At the rev-vdW-DF2 level, ZrSn2PtS8 (P3m1) shows a unit cell volume of 260.7 Å³ and a number of atoms in the cell of 12. According to HSE06 hybrid DFT, O3PtZn (#148) has a unit cell volume (hexagonal axes) of 325.2 Å³ and a number of formula units Z of 6. At the HSE06 hybrid DFT level, Ba2H4Pd (#139) shows a unit cell volume of 251.7 Å³ and a number of atoms in the cell of 14. According to r2SCAN meta-GGA, KGdPd6O8 (Pm-3) has a unit cell volume (16 atoms) of 196.5 Å³ and a volume per atom of 12.28 Å³. According to DFT (PBE), MoSi2-type CuHf2 (#139) has a unit cell volume of 111.9 Å³ and a number of formula units Z of 2. According to r2SCAN meta-GGA, Sc5Ge3 (P63/mcm) has a unit cell volume of 321.9 Å³, a number of formula units Z of 2 and a volume per atom of 20.12 Å³. At the DFT (PBE) level, InAlNSb (Pmm2) shows a unit cell volume of 85.63 Å³, a number of atoms in the cell of 4 and a volume per atom of 21.41 Å³. At the r²SCAN+D3(BJ) level, AsClSe (#160) shows a unit cell volume (hexagonal axes, Z = 3) of 217.0 Å³ and a volume per atom of 24.11 Å³. At the r2SCAN meta-GGA level, HfLiRh2 (#225) shows a unit cell volume (16 atoms) of 237.3 Å³. According to MACE-MPA-0+D3(BJ) (machine-learned potential), AlGa3Se8Zn2 (#166) has a unit cell volume (hexagonal axes) of 899.6 Å³ and a number of formula units Z of 3. At the PET-OMat-S (machine-learned potential) level, HgMgPb3Te5 (#160) shows a unit cell volume (hexagonal axes, 30 atoms) of 973.1 Å³. According to PET-MAD-S 1.6+D3(BJ) (machine-learned potential), Al5BN6 (#1) has a unit cell volume (Z = 1) of 117.8 Å³. According to r²SCAN+rVV10, BiGaS3 (P21/m) has a unit cell volume (Z = 2) of 257.1 Å³. At the r2SCAN meta-GGA level, Br5Cs2Li2Na (#12) shows a unit cell volume of 649.3 Å³, a number of formula units Z of 2 and a volume per atom of 32.46 Å³. At the r2SCAN meta-GGA level, Pd4GeSi (P4mm) shows a unit cell volume of 90.26 Å³ and a number of atoms in the cell of 6. According to r²SCAN+rVV10, Zr5Co (P4/mmm) has a unit cell volume (Z = 1) of 122.9 Å³. According to r2SCAN meta-GGA, VW3 (#225) has a unit cell volume of 243.4 Å³ and a number of atoms in the cell of 16. At the DFT-LDA level, AlGaIn2Te4 (#8) shows a unit cell volume of 452.5 Å³, a number of atoms in the cell of 16 and a volume per atom of 28.28 Å³. According to r2SCAN meta-GGA, BaCs4F6 (#167) has a unit cell volume (hexagonal axes) of 1711 Å³ and a number of atoms in the cell of 66. According to DFT (PBEsol), GeSiTa4V6 (#164) has a unit cell volume (12 atoms) of 173.3 Å³. At the vdW-DF3-opt2 level, Sb (I4/mmm) shows a unit cell volume of 55.18 Å³, a number of atoms in the cell of 2 and a volume per atom of 27.59 Å³. At the optB88-vdW level, In (#221) shows a unit cell volume of 29.98 Å³ and a number of atoms in the cell of 1. At the PET-OMat-S (machine-learned potential) level, Hf3Sc3CoSb2 (P-62m) shows a unit cell volume (Z = 1) of 193.2 Å³. According to r2SCAN meta-GGA, As4Ga4MgSe (#160) has a unit cell volume (hexagonal axes, 30 atoms) of 703.5 Å³ and a volume per atom of 23.45 Å³.